Simulation summary

According to r2SCAN, calcium yttrium oxide (Ca₂YO₃) in C2/m, no. 12 has a N(E) within ~0.4 eV of E_F of 0.184 states/eV per atom.
According to HSE06, tantalum niobium tungsten carbide (TaNb₂WC₄) in R3m, no. 160 (R3m chemical order, 10% hetero-pairs) has a N(E) within ~0.4 eV of E_F of 0.309 states/eV per atom.
According to BEEF-vdW, the Ti-Ta-Co compound Ti₂Ta₂Co in I4/mmm, no. 139 (remark: doubtful: the average over energy may be far from the value at the Fermi level itself, and can even change the other way) has a N(E) within ~0.4 eV of E_F of 1.131 states/eV per atom.
According to HSE06, Mg5ZrTa3 in C2 has a N(E) within ~0.4 eV of E_F of 0.421 states/eV per atom.
At the r2SCAN level, LaSbS in P4/nmm, no. 129 (remark: doubtful) shows a N(E) within ~0.4 eV of E_F of 0.082 states/eV per atom.
At the AM05 level, Ag substituting for Al in B2 NiAl in Pm-3m (1 in 16) shows a N(E) within ~0.4 eV of E_F of 0.451 states/eV per atom.
According to SCAN, Fe₃Pb₄O₈I in P4/mmm, no. 123 (3 GPa) has a N(E) within ~0.4 eV of E_F of 0.180 states/eV per atom, a spin polarization near E_F of -65.20 % and a largest local spin magnetic moment μ_spin of 4.094 μ_B.
According to HSE06, a neutral Au vacancy (site 1 of 4) in Mg2MnAu9 in P4/mmm (24-atom cell) (remark: doubtful) has a N(E) within ~0.4 eV of E_F of 0.230 states/eV per atom.
According to PBEsol, the Si_C defect (site 2 of 4) in tungsten molybdenum carbide (W₂Mo₅C₇) in P6̄m2, no. 187 (x_Si = 4.76%) has a N(E) within ~0.4 eV of E_F of 0.237 states/eV per atom.
According to r2SCAN, the Au_La (q = 0) defect in La-Pt-Au-Al compound La₂PtAu₃Al₄ in P4̄m2, no. 115 (30 atoms per supercell) has a N(E) within ~0.4 eV of E_F of 0.472 states/eV per atom.
According to LDA, C₁₂H₁₂Br₄CuN₂ in P1̄, no. 2 (8 GPa) has a N(E) within ~0.4 eV of E_F of 0.077 states/eV per atom.
At the r2SCAN level, molybdenum ruthenium nickel silicide (Mo₂RuNiSi₂) in P4̄m2, no. 115 shows a N(E) within ~0.4 eV of E_F of 0.855 states/eV per atom and a ΔE vs. R3m order of -0.457 meV atom⁻¹.
At the PBEsol level, Ba2Pt in R-3m shows a N(E) within ~0.4 eV of E_F of 0.608 states/eV per atom.
At the HSE06 level, the Ir-Rh compound Ir₂Rh in P4/mmm, no. 123 shows a N(E) within ~0.4 eV of E_F of 0.800 states/eV per atom.
At the LDA level, magnesium yttrium silicide (Mg₂YSi₂) in P4/mmm, no. 123 shows a N(E) within ~0.4 eV of E_F of 0.291 states/eV per atom.
At the AM05 level, the Pd-W compound PdW₁₅ in R3̄m, no. 166 (two solute atoms far from each other) shows a N(E) within ~0.4 eV of E_F of 0.593 states/eV per atom.
At the HSE06 level, Co substituting for Rh in Ca2Rh3Pt in R-3m (1 in 12) shows a N(E) within ~0.4 eV of E_F of 0.411 states/eV per atom, a spin polarization near E_F of -10.85 %, a net magnetic moment of the simulation cell (spin only) of 2.747 μ_B and a largest local spin magnetic moment μ_spin of 2.049 μ_B.
At the PBEsol level, Y₆N₅F in C2/m, no. 12 (+1% (001) biaxial strain) shows a N(E) within ~0.4 eV of E_F of 0.206 states/eV per atom, a strain energy of 2.686 meV atom⁻¹ and a direction-averaged in-plane stress σ_ip (positive for tension) of 3.100 GPa.
According to PBEsol, the Hᵢ (q = 0) defect in Rh-Zn compound RhZn₁₅ in P312, no. 149 (48 atoms per supercell) has a N(E) within ~0.4 eV of E_F of 0.223 states/eV per atom.
According to HSE06, the V_Rh (q = 0) defect in Sc-Rh-Pd-Au compound Sc₄RhPd₂Au in R3̄m, no. 166 (32 atoms per supercell) has a N(E) within ~0.4 eV of E_F of 0.489 states/eV per atom.
At the r2SCAN level, the Zn_Au defect in Ba-Au-Sn compound BaAu₂Sn in R3̄m, no. 166 (substitution level 1/16) shows a N(E) within ~0.4 eV of E_F of 0.402 states/eV per atom.
At the rev-vdW-DF2 level, hafnium zirconium titanium selenide (HfZrTiSe₆) in Cm, no. 8 shows a N(E) within ~0.4 eV of E_F of 0.218 states/eV per atom.
At the HSE06 level, the La-Zn-In compound La₃Zn₈In₃ in C2/m, no. 12 shows a N(E) within ~0.4 eV of E_F of 0.426 states/eV per atom.
At the PBEsol level, a 2D sheet of tungsten vanadium selenide (WV₃Se₈) shows a N(E) within ~0.4 eV of E_F of 0.537 states/eV per atom, a spin polarization near E_F of 4.33 % and a largest local spin magnetic moment μ_spin of 0.722 μ_B.
According to HSE03, Nb substituting for Sc in ScRhIn5 in P4/mmm (1 in 4) has a N(E) within ~0.4 eV of E_F of 0.326 states/eV per atom.
According to N12, the Ta-Nb-V compound TaNb₂V₂ in Cmcm, no. 63 (remark: doubtful: it relaxed to a cell whose proportions differ from the given one's by over 8%) has a N(E) within ~0.4 eV of E_F of 1.458 states/eV per atom.
At the r2SCAN+SOC level, the Y_Mo defect in D019 Ir₃Mo (substitution level 1/6) shows a N(E) within ~0.4 eV of E_F of 0.531 states/eV per atom.
According to TM, a neutral Ta vacancy (site 1 of 2) in Zr3Ta2AlC2 in P3m1 (32-atom cell) has a N(E) within ~0.4 eV of E_F of 0.588 states/eV per atom.
At the EV93 level, the W-V compound WV₄ in I4/m, no. 87 shows a N(E) within ~0.4 eV of E_F of 1.390 states/eV per atom.
According to EV93, the Ni_Al (q = 0) defect (site 3 of 9) in Pt-Ni-Al compound Pt₅NiAl₉ in P3m1, no. 156 (45 atoms per supercell) has a N(E) within ~0.4 eV of E_F of 0.271 states/eV per atom.
At the HSEsol+SOC level, ReWMoVSe₈ in Pmm2, no. 25 shows a N(E) within ~0.4 eV of E_F of 0.293 states/eV per atom.
At the r2SCAN level, GaPtMgCaO₆ in R3, no. 146 shows a N(E) within ~0.4 eV of E_F of 0.464 states/eV per atom, a max. Γ phonon freq. (computed cell) of 717.7 1/cm and a ΔE_mix vs. R3 Mg₂PtGaO₆ and R3 Ca₂PtGaO₆ of 45.58 meV atom⁻¹.